DFT results

Calculations on AuSrO2 (R-3m, no. 166) with r2SCAN+D3(BJ)-ATM yield a near-Fermi-level density of states (DOS, window half-width ≈ 0.4 eV) of 1.136 states/eV per atom.
With WC, we obtain for a Cd_Zn center in Zn2Ag5Ca2 (P4/mmm, no. 123) (substituted fraction x = 1/8) a near-Fermi-level density of states (DOS, window half-width ≈ 0.4 eV) of 0.385 states/eV per atom.
With r²SCAN, we obtain for Ag2GaAlS4 (I-4) (at 300 K) an a-axis lattice thermal conductivity of 0.99 W/m·K, a b-direction phonon thermal conductivity kph of 0.99 W/m·K and a lattice part of the thermal conductivity along c of 0.79 W/m·K.
With r2SCAN shifted to the HSE06 gap + spin-orbit coupling, we obtain for Cs2Hg3I8·H2O (Cm, no. 8) a theoretical offset of the absorption onset above the band gap of 0.10 eV, an energy at which direct absorption first reaches 10 per micrometre of 2.98 eV, an α_direct at λ = 589 nm of 0.00 per μm and an ideal solar cell efficiency for a 0.5 μm thick absorber with direct absorption only of 14.8 %.
Calculations on C5H9N2O8Y (C2221, no. 20) with r2SCAN+rVV10 yield an E above hull of 124 meV per atom, a cohesive energy (E_coh) of 4.94 eV atom⁻¹ and a mass per unit volume of 2.04 g/cm³.
With HSE06, we obtain for a S_N center in CuCaN (P42/mmc, no. 131) (remark: further charges may be stable) a donor level (+1/0) above Ev of 1.37 eV and a donor level (+1/0) below Ec of 0.01 eV.
With r²SCAN, we obtain for GdK3F6 (P21/c, no. 14) a formation enthalpy of -3.5 eV atom⁻¹.
With WC, we obtain for Nb2Li6PO6 (P1, no. 1) (intermediate pair) (remark: doubtful: it includes the strain energy of another functional's geometry) a pairwise interaction energy ΔE_int (positive = repulsive) of -0.363 eV.
With r2SCAN+rVV10, we obtain for AgRe4O8F13 (C2) a number of 4d electrons per silver atom in filled states of 9.9, an occupied Ag 4d band center relative to the valence band maximum of -0.22 eV, a number of 5d electrons per rhenium atom in filled states of 3.7, an occupied Re 5d band center relative to the valence band maximum of -5.76 eV, a number of 2p electrons per oxygen atom in filled states of 4.4 and an occupied O 2p band center relative to the valence band maximum of -3.14 eV.
Calculations on the (110) surface of ScRu2Bi (Fm-3m) (6.8 Å film) with PBEsol yield a near-Fermi-level density of states (DOS, window half-width ≈ 0.2 eV) of 0.962 states/eV per atom.
With r²SCAN, we obtain for CeMgTl (P-62m) a ρλ product along the least favorable axis of 803 ×10⁻¹⁶ Ω m².
With DD-PBE0, we obtain for CuYOSe (P4/nmm, no. 129) (pressurized to 2.5 GPa) a theoretical bandgap energy of 2.4 eV. In the lab, CuYOSe (P4/nmm) at ambient pressure shows an optical gap of 2.58 eV (polycrystal, bulk).
With r2SCAN+rVV10, we obtain for the 121Sb Mössbauer parameters of BiSb (Imm2, no. 44) a Sb isomer shift δ (vs. InSb) of -1.97 mm/s, a Sb Mössbauer quadrupole coupling constant e²qQ of -2.10 mm/s, a Vzz at the Sb nucleus of 4.79 ×10²¹ V/m² and a quadrupole asymmetry parameter for antimony of 0.31.
With HSE06, we obtain for AuLaCaSSe2 (Cmcm, no. 63) (pressurized to 4 GPa) a theoretical bandgap energy of 2.0 eV.
With r2SCAN+U, we obtain for MnCaRb2F6 (Fm-3m, no. 225) a vibrational free energy at 50 K of 35 meV per atom, a vibrational free energy at 100 K of 31 meV per atom, a vibrational free energy at 200 K of 12 meV per atom, a vibrational free energy at 298 K of -18 meV per atom, a vibrational free energy at 600 K of -150 meV per atom and a vibrational free energy at 1000 K of -384 meV per atom.
Calculations on C4H12AlF5N10 (Fdd2, no. 43) with r2SCAN+rVV10 yield an electron effective mass m* of 7.80 m_0.
Calculations on TaCu2O4 (Ccc2, no. 37) with r²SCAN yield a V/N of 11 Å³ per atom.
Calculations on IrI3 (R-3, no. 148) with r2SCAN+rVV10 yield a distance between the nearest iridium and iodine atoms of 2.67 angstrom.
With r2SCAN shifted to the HSE06 gap, we obtain for La3CoSiS7 (P63) a theoretical offset of the absorption onset above the band gap of 0.97 eV, an energy at which direct absorption first reaches 10 per micrometre of 3.24 eV, an α_direct at λ = 589 nm of 0.20 per μm and an ideal solar cell efficiency for a 0.5 μm thick absorber with direct absorption only of 9.0 %.
Calculations on Fm-3m CaF2(111) deposited on P4/nmm BiOCl(001) with r2SCAN+rVV10 yield a work of separation (WoS) of 0.204 J/m^2, a shortest interfacial contact distance of 2.92 angstrom and an interface dipole of 0.143 eV.
With r²SCAN, we obtain for PaRuB4 (Cmmm) a formation enthalpy of -0.7 eV atom⁻¹.
Calculations on Ag3CsSe2 (P-3m1, no. 164) with HSE06 yield a theoretical bandgap energy of 2.8 eV.
With WC, we obtain for Bi2In3La (C2/c, no. 15) a near-Fermi-level density of states (DOS, window half-width ≈ 0.4 eV) of 0.546 states/eV per atom.
Calculations on Pd6MgSb2 (C2/m, no. 12) with r²SCAN yield a small-sphere absorption in water over the 400–700 nm range of 23 μm²/μm³ and a small-sphere absorption in water over the 700–1350 nm range of 5.5 μm²/μm³.
Calculations on Al3Pd4Sr2 (Cmce, no. 64) with r²SCAN yield a number of 4d electrons per palladium atom in filled states of 9.4, a normalized first moment of the occupied Pd 4d projected density of states about EF of -3.41 eV, a number of 3p electrons per aluminum atom in filled states of 2.3 and a normalized first moment of the occupied Al 3p projected density of states about EF of -2.79 eV.
Calculations on Ag2SrGeS4 (I222, no. 23) with r²SCAN (remark: without LO-TO splitting) yield a highest phonon wavenumber at q = 0 (without LO–TO splitting) of 389 cm-1.
Calculations on hole-type charge carriers in Ca2Sr2P2O (I4/mmm, no. 139) with HSE06 + spin-orbit coupling yield a thermoelectric power (TEP) at 300 K with doping of 1e+18 per cubic centimetre of 555 μV K⁻¹, a thermoelectric power (TEP) at 300 K with doping of 1e+19 per cubic centimetre of 360 μV K⁻¹, a thermoelectric power (TEP) at 300 K with doping of 1e+20 per cubic centimetre of 184 μV K⁻¹ and a thermoelectric power (TEP) at 300 K with doping of 1e+21 per cubic centimetre of 53 μV K⁻¹.
With HSE06, we obtain for Pb2O5Se (C2/m, no. 12) a theoretical minimum direct band gap of 4.02 eV.
With r2SCAN with HSE06 band edges, we obtain for a Ti_Nb center in monoclinic NbAlO4 (C2/m, no. 12) (remark: further charges may be stable) an E_ZPL (electron capture, initial charge 0) of 3.18 eV, a structural relaxation energy after a defect of charge 0 captures an electron of 1.26 eV, an average phonon energy for electron capture in charge state 0 of 64 meV, a Huang–Rhys factor (lower bound) for electron capture in the 0 charge state of 19.7, a classical nonradiative multiphonon (NMP) barrier for electron capture in charge state 0 of 0.74 eV and a PL peak position for radiative electron capture by the 0 charge state of 1.92 eV.
With r²SCAN, we obtain for In4AuRh5 (P4/mmm, no. 123) an average atomic basin volume of rhodium from Bader analysis of 17.3 Å³, an average atomic basin volume of gold from Bader analysis of 17.8 Å³ and an average atomic basin volume of indium from Bader analysis of 14.7 Å³.
With r2SCAN + spin-orbit coupling, we obtain for TaBa2O3N (Cmcm, no. 63) a conductivity-to-relaxation-time ratio (undoped, a direction, 900 K) of 1.2e-06 ×10¹⁸ per Ω m s, a b-axis electrical conductivity per relaxation time σ/τ of the undoped material at 900 K of 0.0026 ×10¹⁸ per Ω m s and a ratio of c-axis electrical conductivity to relaxation time at 900 K without doping of 0.0049 ×10¹⁸ per Ω m s.
Calculations on CeSrI4 (C2/c, no. 15) with r²SCAN yield a distance between the nearest cerium and iodine atoms of 3.34 angstrom and a distance between the nearest strontium and iodine atoms of 3.36 angstrom.